r²SCAN predicts that Li2SiN4S (I-4) has a magnetic moment of 0.00 μB per formula unit.